Formula, Symmetry, Method, Result
tetragonal SrScSb, #139, r²SCAN, unit-cell volume 364.2 Å³; number of formula units Z 4
AgAlSe2, Pmn21, PBEsol, conventional cell volume (8 atoms) 193.9 Å³; volume per atom 24.24 Å³
orthorhombic Cl (elemental chlorine), #69, r2SCAN+D3(BJ), volume of the unit cell (8 atoms) 231.1 Å³
monoclinic Al5N2As2Sb, #8, r²SCAN, unit cell volume (20 atoms) 350.7 Å³
tetragonal LiGa2Al, #123, r²SCAN, cell volume 62.84 Å³; number of atoms in the cell 4
Cs2OsCl2F4, Fmmm, r2SCAN+rVV10, unit cell volume 797.8 Å³; number of formula units Z 4; volume per atom 22.16 Å³
hexagonal BaPt, #194, r2SCAN+rVV10, volume of the conventional unit cell (4 atoms) 119.5 Å³; volume per atom 29.87 Å³
orthorhombic CoGaSn2Sb3, #31, r2SCAN+rVV10, conventional cell volume 655.5 Å³; number of formula units Z 4
tetragonal SiWO5, #107, PBE, unit cell volume (Z = 2) 211.1 Å³
tetragonal KNaH2, #141, HSE06+D3, volume of the conventional unit cell 270.6 Å³; number of formula units Z 4
Y2IrNi, Amm2, r2SCAN+rVV10, cell volume V (8 atoms) 164.7 Å³
orthorhombic VRh, #65, SevenNet-l3i5 (machine-learned potential), volume of the conventional unit cell (Z = 4) 110.0 Å³
orthorhombic CaPd2P2, #69, LDA, volume of the conventional unit cell (Z = 4) 318.8 Å³
trigonal InGaNSb, #156, PET-OMAD-S (machine-learned potential), unit-cell volume 157.4 Å³; number of formula units Z 2; volume per atom 19.68 Å³
tetragonal La2O2Te (lanthanum oxytelluride), #139, PBEsol, unit cell volume 216.0 Å³; number of atoms in the cell 10
Na3LiO4, Amm2, MACE-MPA-0 (machine-learned potential), unit cell volume 225.9 Å³; number of formula units Z 2
HgTe, P3221, PBEsol, unit cell volume 179.6 Å³; number of formula units Z 3; volume per atom 29.93 Å³
monoclinic HfTaPdSi2, #8, MACE-MPA-0 (machine-learned potential), unit cell volume 157.2 Å³; number of atoms in the cell 10; volume per atom 15.72 Å³
trigonal LaScZn2Al2, #164, r²SCAN, cell volume 125.0 Å³; number of atoms in the cell 6
monoclinic PtZrIrS5, #11, r2SCAN+rVV10, unit cell volume (Z = 4) 626.2 Å³
cubic Ni2CuIn, #225, SevenNet-0 (machine-learned potential), unit-cell volume (16 atoms) 212.3 Å³; volume per atom 13.27 Å³
rhombohedral Sr2CaNi4, #166, r2SCAN+rVV10, volume of the unit cell (hexagonal axes) 487.0 Å³; number of formula units Z 3; volume per atom 23.19 Å³
Bi4O5Se, P-1, PBEsol, volume of the unit cell 351.0 Å³; number of atoms in the cell 20; volume per atom 17.55 Å³
monoclinic ScGa2In3N6, #12, PBEsol, cell volume V (Z = 2) 271.9 Å³; volume per atom 11.33 Å³